r2SCAN+rVV10 gives Rb2BaPaS4 [P2/m] a ΔE_hull of 16 meV atom⁻¹, a cohesive energy per atom of 4.80 eV per atom, a ρ of 4.44 g/cm³ and an energy of formation including the spin-orbit interaction of -1.919 eV per atom.
DFT-r2SCAN predicts that MgTcF6 (magnesium technetium fluoride) [P-31c, No. 163] has a ΔE_hull of 10 meV atom⁻¹, a cohesive energy per atom of 4.65 eV per atom and a ρ of 3.95 g/cm³.
DFT-r2SCAN predicts that SrNpVO6 [P312] has a ΔE_hull of 124 meV atom⁻¹, a cohesive energy per atom of 6.12 eV per atom, a ρ of 5.99 g/cm³ and an energy of formation including the spin-orbit interaction of -3.051 eV per atom.
r2SCAN+rVV10 predicts that CsSeCN [Pnma] has a ΔE_hull of 125 meV atom⁻¹, a cohesive energy per atom of 4.47 eV per atom and a ρ of 3.66 g/cm³.
r2SCAN+rVV10 gives CsYBe2Br8 (cesium yttrium beryllium bromide) [R-3, No. 148] a ΔE_hull of 30 meV atom⁻¹, a cohesive energy per atom of 3.69 eV per atom and a ρ of 4.10 g/cm³.
DFT-r2SCAN predicts that GeF3 [R-3, No. 148] has a ΔE_hull of 14 meV atom⁻¹, a cohesive energy per atom of 4.05 eV per atom and a ρ of 3.96 g/cm³.
r2SCAN+rVV10 predicts that K2Ti2Se5 (potassium titanium selenide) [C2/c, No. 15] has a ΔE_hull of 23 meV atom⁻¹, a cohesive energy per atom of 4.17 eV per atom and a ρ of 3.91 g/cm³.
r2SCAN+rVV10 predicts that gadolinium chloride (GdCl3) [Cmcm, No. 63] has a ΔE_hull of 0.0 meV atom⁻¹, a cohesive energy per atom of 4.74 eV per atom and a ρ of 4.56 g/cm³. Experimentally, GdCl3 (Cmcm) has a density of 4.515 g/cm³ (orthorhombic, 298 K, X-ray density).
r2SCAN+U+rVV10 predicts that Cu2GeF8 [C2/m, No. 12] has a ΔE_hull of 86 meV atom⁻¹ and a ρ of 4.60 g/cm³.
r2SCAN+rVV10 predicts that Rb3Ac3ThSe8 [R-3m] has a ΔE_hull of 43 meV atom⁻¹, a cohesive energy per atom of 4.86 eV per atom, a ρ of 5.31 g/cm³ and an energy of formation including the spin-orbit interaction of -2.056 eV per atom.
r2SCAN+U gives YMnO3 [P63cm] a ΔE_hull of 0.0 meV atom⁻¹ and a ρ of 5.12 g/cm³. Measurements on it find a density of 5.14 g/cm³ (hexagonal, single crystal).
r2SCAN+U predicts that Li2AgPuBr8 (lithium silver plutonium bromide) [P-1, No. 2] has a ΔE_hull of 49 meV atom⁻¹ and a ρ of 4.57 g/cm³.